With PET-OMAD-S (machine-learned potential), we obtain for GaAlB₂N₄ in Amm2 a formation enthalpy of -0.88 eV/atom.

Calculations on K2PtSeS in Imm2 with r²SCAN+rVV10 yield an energy above hull (E_hull) of 6 meV atom⁻¹, a crystal binding energy relative to isolated atoms of 3.83 eV/atom, a mass per unit volume of 5.11 g/cm^3 and a heat of formation with spin-orbit effects included of -1.070 eV/atom.

Calculations on CuAu(101) on C(111) (diamond structure) with r²SCAN+rVV10 with HSE06 band edges yield an electron injection barrier of 3.75 eV.

With HSE06, we obtain for a substitutional vanadium impurity at the aluminum site in amorphous AlN (mean over sites) (remark: this method failed its lab check in oxides; a learned potential made the glass) an effective U for charge state +1 of 0.97 eV and an effective U for charge state 0 of 1.82 eV.

With r2SCAN, we obtain for Hf₂Ni₂Ga in P4/mbm a Hf 5d electron count per atom (filled states) of 3.1, a DOS-weighted average of E − E_F over occupied Hf 5d states of -2.62 eV, a Ni 3d electron count per atom (filled states) of 8.8, a DOS-weighted average of E − E_F over occupied Ni 3d states of -2.38 eV, a Ga 4s electron count per atom (filled states) of 1.1 and a DOS-weighted average of E − E_F over occupied Ga 4s states of -6.95 eV.

Calculations on CuAl2PS2 in I-4m2 with PET-MAD-S 1.6+D3(BJ) (machine-learned potential) yield a K_0 of 84 GPa.

Calculations on LaAsP in P2₁/c with r2SCAN yield an energy above hull (E_hull) of 29 meV atom⁻¹, a crystal binding energy relative to isolated atoms of 4.63 eV/atom and a mass per unit volume of 5.59 g/cm^3.

Calculations on Zr₂Fe₃Ge in P6₃/mmc with r2SCAN yield a saturation magnetic polarisation J_s of 0.59 T and a spin polarization P at the Fermi energy of 29 %.